Calculated properties

DFT (r2SCAN) gives Ni2RuSc8 [C2/m] an absorptive part of the interband relative permittivity at 0.5 eV of 44, an absorptive part of the interband relative permittivity at 0.75 eV of 35, an absorptive part of the interband relative permittivity at 1 eV of 23, an absorptive part of the interband relative permittivity at 1.25 eV of 21, an absorptive part of the interband relative permittivity at 1.5 eV of 20 and an absorptive part of the interband relative permittivity at 2 eV of 19. DFT (r2SCAN) gives MnFe2Ga3 [Cmmm] a bulk modulus K of 127 GPa. Measurements on MgSe (zinc blende, F-43m) find a band gap of 4.05 eV (300 K). hybrid DFT (HSE06) gives wurtzite MgSe [P63mc] a calculated energy band gap of 3.64 eV. DFT (r2SCAN) gives a (001)-oriented AuCa2Ga7 surface [P4mm] (terminated by half a plane of Ca over Ga, 2 Ga, Ga, Ca and Au) a WF of 3.35 eV. hybrid DFT (HSE06) predicts that the vacancy-C pair (Vac_{B}–C_{N}) in hexagonal BN (remark: C_N–v_B(-3) may not be converged; C_N–v_B can rearrange into a lower defect; shallow levels aren't counted) has a lowest charge at which the defect is stable of -3 e. DFT (r2SCAN) predicts that LaPtRh2 [R-3m] has a plasma frequency of 3.02 eV, a Fermi velocity vF (rms) of 3.71 ×10⁵ m/s, a ρλ of 20.9 ×10⁻¹⁶ Ω m², an ωp,min of 2.71 eV, an ωp,max of 3.16 eV and a ρλ product along the best axis of 19.8 ×10⁻¹⁶ Ω m². DFT (PBEsol) predicts that Be substituting for Sn in SnS2 [I41/amd] (1 in 8) has an energy of substitution of 1.40 eV. r²SCAN with HSE06 band edges predicts that a Sn substitutional on Hf (Sn_{Hf}) in ferroelectric orthorhombic HfO2 (remark: further charges may be stable) has a ZPL for capture of a valence-band hole (initial charge state -2) of 4.16 eV, a Franck-Condon shift dFC for capture of a hole by a center of charge -2 of 1.13 eV, a mean phonon energy ħω for hole capture at q = -2 of 62 meV, a lower bound on the Huang–Rhys factor S for hole capture in charge state -2 of 18.0, a classical hole capture barrier from the configuration coordinate diagram (initial charge -2) of 2.04 eV and a photoluminescence peak energy for radiative recombination of a valence-band hole with the defect in charge state -2 of 3.03 eV. r²SCAN+rVV10 gives Ba7OSb4 [C2/m] an E_hull of 106 meV per atom, an atomization energy per atom of 3.96 eV atom⁻¹, a density of 4.83 g/cc and an energy of formation including the spin-orbit interaction of -1.496 eV atom⁻¹. DFT (r2SCAN) predicts that O6PdSb2 [P42/mnm] has a first-neighbor distance r(Sb–O) of 1.99 Å and a first-neighbor distance r(Pd–O) of 2.14 Å. DFT (r2SCAN) gives Ba2K3O6Os [C2/m] an electron effective mass m* of 3.80 m_0. the study of a defect in HSE06 (with r²SCAN+rVV10's lattice and size correction) predicts that S at an interstitial site (S_{i}) in O5Sn2W [P21/c] has a HSE06 donor charge transition level below the conduction band minimum of 1.97 eV and a HSE06 defect acceptor level above the VBM of 2.24 eV. HISS predicts that HgSeTe2Zn2 [Imm2] (+1% uniaxial deformation along [010], cell otherwise fixed) has a calculated lowest direct bandgap of 1.383 eV, a strain-induced change in total energy of 0.792 meV per atom and a uniaxial stress σ (positive in tension) of 0.888 GPa. r²SCAN+rVV10 gives AsPdSe4 [P2/m] a calculated energy band gap of 0.00 eV. revPBE0 gives GeMnRhTi [F-43m] a mean atomic volume of 13.2 Å³/atom. r²SCAN+SOC gives CNa2S3 [C2/c] a S_undoped(900 K) with DOS scattering of -516 μV/K. DFT (LDA) gives Co4GeSi3V4 [P-43m] an electron effective mass m* of 0.33 m_0. hybrid DFT (HSE06) predicts that Ag4AsK4P3Rb4 [Cm] has a heat of formation of -0.37 eV atom⁻¹. r²SCAN+rVV10 predicts that a (001)-oriented Cu3HgTe2 surface [C2/m] has a surface formation energy of 0.23 J m⁻². DFT (r2SCAN) gives CdHg2S4Zn [I-42m] (temperature: 300 K) a 50% thermal conductivity accumulation frequency of 40 1/cm and a 90% thermal conductivity accumulation frequency of 94 1/cm. BEEF-vdW gives Hf2Mo3Si3V [Amm2] a mean atomic volume of 15.8 Å³/atom. DFT (r2SCAN) predicts that RhSc2Zn [Fm-3m] has an absorptive part of the interband relative permittivity at 0.5 eV of 67, an absorptive part of the interband relative permittivity at 0.75 eV of 42, an absorptive part of the interband relative permittivity at 1 eV of 22, an absorptive part of the interband relative permittivity at 1.25 eV of 9.3, an absorptive part of the interband relative permittivity at 1.5 eV of 5.7 and an absorptive part of the interband relative permittivity at 2 eV of 6.8. PBEsol+D3 predicts that Ag2CuIn [F-43m] (remark: doubtful: it includes the strain energy of another functional's geometry) has a heat of formation of -0.08 eV atom⁻¹. r²SCAN+rVV10 predicts that glassy Ge25Sb15Se60 (remark: a learned potential made the glass; this method failed its lab check; its conductivities tend to be low) has a kAF (T = 300 K) of 0.158 W/(m K) and a thermal diffusivity at 300 K of 0.120 mm²/s.